Computed values

r2SCAN+rVV10 gives Ca2YbSbBr3 (space group P4/mmm) a hole effective mass mh* in the (001) plane of 37 m0 and an effective hole mass along the crystallographic c axis of 16 m0.